orthorhombic CoMnCrO4 in Imma, no. 74 / r2SCAN+U / largest atomic magnetic moment: 3.96 μB / magnetization: 0.00 T / E(lowest non-FM order) − E(FM): -17 meV per magnetic atom
orthorhombic Mg2Cd in Pnma, no. 62 / r²SCAN / volume: 21.3 A^3/atom
triclinic Hg3AlCl4 in P-1, no. 2 / r2SCAN+D4 / crystal density: 5.87 g cm⁻³ / decomposition energy (negative if stable): 2 meV per atom
LaCrTeO6 in P-31c / r2SCAN+rVV10 / compression modulus: 150 GPa